Simulation summary

Calculations on orthorhombic Ba1 Cd1 Se4 Si1 (Ama2) with r2SCAN+rVV10 yield a mean electron effective mass of 0.52 m_e.